Computed values

DFT-r2SCAN predicts that Fe2PtSe9 in P21 has a magnetic moment of 0.00 μB/formula unit. DFT-r2SCAN predicts that Mg2CoH5 in P4/nmm has a magnetic moment of 0.00 μB/formula unit. r2SCAN+rVV10 predicts that BrCsCu2I2 in Cmcm has a magnetic moment of 0.00 μB/formula unit. DFT-r2SCAN predicts that Lu2RuSn2 in C2/m has a magnetic moment of 0.00 μB/formula unit. DFT-r2SCAN predicts that C5Hf8 in R-3m has a magnetic moment of 0.00 μB/formula unit. r2SCAN+rVV10 gives Cs2I4Mg in I4/mmm a magnetic moment of 0.00 μB/formula unit. DFT-r2SCAN predicts that Fe2LaSi2 in I4/mmm has a magnetic moment of 0.00 μB/formula unit. r2SCAN+rVV10 predicts that Fe2O5Sr3 in Immm has a magnetic moment of 0.00 μB/formula unit. HSEsol predicts that Be2NiO3 in P42/mmc has a magnetic moment of 0.00 μB/formula unit. DFT-r2SCAN gives AuCLaN2 in P21/m a magnetic moment of 0.00 μB/formula unit. r2SCAN+rVV10 predicts that As2S2Te in P21/c has a magnetic moment of 0.00 μB/formula unit. r2SCAN+rVV10 predicts that KMnO12TeTl3V2 in P1 has a magnetic moment of 0.00 μB/formula unit. DFT-PBEsol predicts that MnHfF6 in Fm-3m (remark: other calculations of this phase find no net moment) has a magnetic moment of 5.00 μB/formula unit. DFT-r2SCAN gives AlB6O18Sr6Y in R-3 a magnetic moment of 0.00 μB/formula unit. DFT-r2SCAN gives Ba2MnO6Re in Fm-3m a magnetic moment of 4.0 μB/formula unit. DFT-PBEsol predicts that Ir12Co2Ru in I4/m (remark: doubtful: two programs disagree under PBEsol; another spin order may be lower) has a magnetic moment of 2.30 μB/formula unit. LDA (VWN) gives L12 AlNi3 a magnetic moment of 0.32 μB/formula unit. vdW-DF3-opt2 predicts that F2O3Ti2 in Cmmm has a magnetic moment of 0.00 μB/formula unit. DFT-r2SCAN gives AuLi2Sn in F-43m a magnetic moment of 0.00 μB/formula unit. DFT-r2SCAN predicts that Ga2H8KLi in R-3 has a magnetic moment of 0.00 μB/formula unit. DFT-r2SCAN predicts that BrCSc2 in R-3m has a magnetic moment of 0.00 μB/formula unit. rev-vdW-DF2 predicts that S6Ti2Zr in P-31m has a magnetic moment of 0.00 μB/formula unit. DFT-PBE gives Li3Cr5Te8 in R-3m a magnetic moment of 17.00 μB/formula unit. r2SCAN+rVV10 gives NiP in Pbca a magnetic moment of 0.00 μB/formula unit. MS2 predicts that perovskite O3TiY has a magnetic moment of 1.0 μB/formula unit. DFT-r2SCAN predicts that Co10MgSi5Zn4 in P4/m (remark: the magnetic order is undecided) has a magnetic moment of 0.00 μB/formula unit. DFT-HSE06 gives MnPdPtTe6 in P312 (remark: another spin order may be lower) a magnetic moment of 3.30 μB/formula unit. DFT-r2SCAN predicts that Fe3Mn3Sn2 in Pm (remark: another spin order may be lower) has a magnetic moment of 15.23 μB/formula unit. DFT-r2SCAN gives C3Mo2Zr2 in R-3m a magnetic moment of 0.00 μB/formula unit. DFT-r2SCAN gives Fe7Ge in R-3m a magnetic moment of 17.91 μB/formula unit. DFT-r2SCAN predicts that Hf2Os2Pt2Ti in I4/mmm has a magnetic moment of 0.00 μB/formula unit. DFT-PBE predicts that CuFe5Se6 in R-3 (remark: another spin order may be lower) has a magnetic moment of 9.89 μB/formula unit.